{"compound": "film of GaN (110) (F-43m) on CdTe (110) (F-43m)", "method": "r²SCAN+rVV10 with HSE06 band edges", "valence-band offset (GaN minus CdTe) [eV]": -1.07, "conduction-band offset (GaN minus CdTe) [eV]": 0.65}
{"compound": "MgAl10O16", "space_group": "C2/m", "method": "r²SCAN", "density [g/cm3]": 3.67, "cohesive energy E_c [eV/atom]": 6.30}
{"compound": "trigonal MgGeTeO6", "space_group": "P-31c, trigonal", "system": "nitrogen atom occupying an oxygen lattice site", "method": "r²SCAN with HSE06 band edges", "unpaired electron number in the q = +3 state": 0.00, "unpaired electron number in the q = +2 state": 1, "unpaired electron number in the q = +1 state": 0.00, "unpaired electron number in the q = 0 state": 1, "unpaired electron number in the q = -1 state": 0.00}
{"compound": "orthorhombic CoCu2YBa2O7", "space_group": "Pmmm, orthorhombic", "method": "r²SCAN+U", "compression modulus [GPa]": 121}
{"compound": "orthorhombic Ba3GeS5", "space_group": "Pnma, orthorhombic", "method": "GGA-PBE", "formation energy [eV/atom]": -1.62}
{"compound": "CuSc2NpO8", "space_group": "C2/m", "method": "HSE", "theoretical direct band gap [eV]": 2.08, "theoretical band gap including spin-orbit coupling [eV]": 1.82, "theoretical direct band gap with SOC [eV]": 2.05}
{"compound": "CdGaAsS", "space_group": "R3m", "system": "Ga vacancy", "method": "r²SCAN with HSE06 band edges", "unpaired electron number in the q = +3 state": 0.00, "unpaired electron number in the q = +1 state": 0.00, "unpaired electron number in the q = -2 state": 1, "unpaired electron number in the q = -3 state": 0.00}
{"compound": "monoclinic TbTlP2Se6", "space_group": "P2_1, monoclinic", "method": "r²SCAN+rVV10 and r²SCAN", "electron Fröhlich parameter α_e": 1.94, "e⁻ polaron binding energy [meV]": 31, "electron polaron mass [m₀]": 2.0, "Frohlich coupling strength for holes": 1.67, "hole polaron binding energy [meV]": 26, "hole polaron effective mass [m₀]": 1.4}
{"compound": "hexagonal Y4SrSi3O13", "space_group": "P6_3, hexagonal", "method": "r²SCAN", "remark": "signs depend on the cell's orientation", "second harmonic generation (SHG) coefficient d31 [pm/V]": 0.13, "second harmonic generation (SHG) coefficient d33 [pm/V]": -0.11}
{"compound": "trigonal Al2PrSi2", "space_group": "P-3m1, trigonal", "method": "r²SCAN", "phonon energy ħω below which 50% of the resistivity ρ(77 K) arises [meV]": 12}
{"compound": "Sn2Ge4SiC", "space_group": "Fmm2", "system": "+1.6% uniaxial strain along [001]", "method": "r²SCAN", "lowest Γ-point phonon frequency excluding acoustic modes (imaginary reported as negative) [1/cm]": 83.60}
{"compound": "Al2MgSe4", "system": "indium atom occupying an aluminum lattice site in a sheet, 1/8 substitution", "method": "mBEEF", "electron affinity χ [eV]": 3.80}
{"compound": "orthorhombic IrYSb", "space_group": "Pnma, orthorhombic", "method": "r²SCAN", "unscreened Drude plasma energy [eV]": 3.68, "smallest principal Drude plasma energy ħω_p [eV]": 2.91, "lowest plasmon energy [eV]": 17.24, "solar energy absorption of an opaque layer [%]": 52, "T_vis of a 10 nm film [%]": 37, "width of the hyperbolic region [eV]": 0.00}
{"compound": "tetragonal Zr2Y2O5Se2", "space_group": "I4/mmm, tetragonal", "method": "r²SCAN shifted to the HSE06 gap", "theoretical optical absorption onset relative to E_g [eV]": 0.62, "photon energy at which the direct absorption coefficient reaches 10 μm⁻¹ [eV]": 4.31, "absorption coefficient at 589 nm from direct transitions [per μm]": 0.00, "theoretical maximum power conversion efficiency of a 0.5 μm thick solar cell from direct absorption [%]": 5.2}
{"compound": "tetragonal PdCoLaSb2", "space_group": "P4/nmm, tetragonal", "method": "r²SCAN", "stiffness coefficient c11 [GPa]": 172, "stiffness coefficient c12 [GPa]": 65.2, "stiffness coefficient c13 [GPa]": 84.8, "stiffness coefficient c33 [GPa]": 170, "stiffness coefficient c44 [GPa]": 41.6, "stiffness coefficient c66 [GPa]": 38.5}
{"compound": "orthorhombic PtHfSi", "space_group": "Pnma, orthorhombic", "method": "r²SCAN", "density of states at the Fermi level with spin-orbit coupling [per eV per atom]": 0.07, "atomization energy per atom with SOC [eV/atom]": 6.43}
{"compound": "rhombohedral CuKCl2", "space_group": "R-3m, rhombohedral", "method": "r²SCAN+rVV10", "NN Cu–Cl separation [Å]": 2.09, "NN K–Cl separation [Å]": 3.09}
{"compound": "pyrochlore NaSbO3", "method": "r²SCAN", "one-dimensional rms displacement of Na atoms at 0 K [Å]": 0.072, "one-dimensional rms displacement of Sb atoms at 0 K [Å]": 0.028, "one-dimensional rms displacement of O atoms at 0 K [Å]": 0.056}
{"compound": "tetragonal La2NHTe", "space_group": "I-4m2, tetragonal", "method": "r²SCAN", "per-atom electron population of the occupied H(1s) states": 1.1, "DOS-weighted average of E − E_VBM over occupied H 1s states [eV]": -3.19, "per-atom electron population of the occupied Te(5s) states": 1.7, "DOS-weighted average of E − E_VBM over occupied Te 5s states [eV]": -10.00, "per-atom electron population of the occupied Te(5p) states": 4.6, "DOS-weighted average of E − E_VBM over occupied Te 5p states [eV]": -1.58}
{"compound": "monoclinic CrLaSbO6", "space_group": "Cc, monoclinic", "method": "r²SCAN+U", "principal component of the electric field gradient at the lanthanum site [×10²¹ V/m²]": -8.94, "(V_xx − V_yy)/V_zz at the La site": 0.51, "La NQCC (absolute value) [MHz]": 44.5, "highest NQR transition frequency for La [MHz]": 9.29, "principal component of the electric field gradient at the chromium site [×10²¹ V/m²]": -8.74, "(V_xx − V_yy)/V_zz at the Cr site": 0.09}
{"compound": "monoclinic CoK2I3Br", "space_group": "P2_1/m, monoclinic", "method": "r²SCAN+U+rVV10", "net spin moment [Bohr magnetons per atom]": 0.00}
{"compound": "a-Ge0.85Al0.1La0.05O1.925", "method": "r²SCAN+rVV10", "remark": "a learned potential made the glass; this method failed its lab check; its conductivities tend to be low", "κ_AF at 600 K [W m-1 K-1]": 0.686}
{"compound": "monoclinic La5O10Te2Br3", "space_group": "C2/m, monoclinic", "method": "r²SCAN", "conduction-band effective mass [m₀]": 1.30}
{"compound": "monoclinic CrIn3O6", "space_group": "P2_1/c, monoclinic", "method": "r²SCAN+U", "E above hull [meV atom⁻¹]": 79, "density [g/cm3]": 7.14}
{"compound": "trigonal Ga2Mg2Se5", "space_group": "P-3m1, trigonal", "system": "300 K", "method": "r²SCAN+rVV10", "κ_lat [W m-1 K-1]": 5.3, "κ_L (isotopically pure) [W m-1 K-1]": 5.4, "lattice thermal conductivity at a grain size of 100 nm [W m-1 K-1]": 3.5, "lattice thermal diffusivity (D_lat) [mm²/s]": 3.2, "volumetric specific heat at constant volume [MJ/(m³ K)]": 1.68, "heat-capacity-weighted anharmonic phonon linewidth as a percentage of frequency": 2.1}
{"compound": "trigonal Sb4SiTe7", "space_group": "P-3m1, trigonal", "system": "free carriers (electrons)", "method": "HSE06 + SOC", "Seebeck coefficient at 900 K and a carrier concentration of 1e+20 cm⁻³ [μV/K]": -156, "Seebeck coefficient at 900 K and a carrier concentration of 1e+21 cm⁻³ [μV/K]": -99}
{"compound": "CaMn2Cm2Ti2O12", "space_group": "P1", "method": "r²SCAN+U", "spacing between the uppermost valence band and the next one of like spin [eV]": 0.01}
{"compound": "rhombohedral ZnBe3S3Te", "space_group": "R3m, rhombohedral", "method": "PET-MAD-S 1.6 (machine-learned potential)", "remark": "without LO-TO splitting", "ω_max(Γ) [1/cm]": 596}
{"compound": "LiFe2Cl6", "space_group": "C2", "method": "r²SCAN+U+rVV10", "net spin moment [Bohr magnetons per atom]": 0.00}
{"compound": "monoclinic MoMg3N4", "space_group": "C2/m, monoclinic", "system": "300 K", "method": "r²SCAN", "κ_lat [W m-1 K-1]": 18, "κ_L (isotopically pure) [W m-1 K-1]": 19, "lattice thermal conductivity at a grain size of 100 nm [W m-1 K-1]": 8.8, "lattice thermal diffusivity (D_lat) [mm²/s]": 7.5, "volumetric specific heat at constant volume [MJ/(m³ K)]": 2.43, "heat-capacity-weighted anharmonic phonon linewidth as a percentage of frequency": 1.2}
{"compound": "sulvanite NbCu3Te4", "system": "iodine atom occupying a tellurium lattice site, at the allowed chemical potentials that minimize its formation energy", "method": "r²SCAN+rVV10 with HSE06 band edges", "remark": "further charges may be stable", "E_f(q = +1, E_F = E_VBM) [eV]": 0.57, "E_f(q = 0, E_F = E_VBM) [eV]": 1.65, "E_f(q = -1, E_F = E_VBM) [eV]": 3.30}
{"compound": "tetragonal Mn3CrV4", "space_group": "P4/mmm, tetragonal", "method": "r²SCAN", "volume scaling exponent of the magnetic moment": 2.61, "incompressibility K [GPa]": 99.1}